formula	symmetry	method	formation energy [eV/atom]
Y4N2Te3	Pnna	r2SCAN+rVV10	-1.84